Mg2Ir2Al (P4/mbm) | DFT (r2SCAN) | permittivity at 633 nm (ε1) 12 | permittivity at 633 nm (ε2) 20
Zr3Ir2PdIn2Al (Amm2) | DFT (r2SCAN) | permittivity at 633 nm (ε1) 7.0 | permittivity at 633 nm (ε2) 26
Ba2MgAg6Zn (C2/m) | DFT (r2SCAN) | permittivity at 633 nm (ε1) -13 | permittivity at 633 nm (ε2) 13
LaNiRhGa (R3m) | DFT (r2SCAN) | permittivity at 633 nm (ε1) 0.65 | permittivity at 633 nm (ε2) 23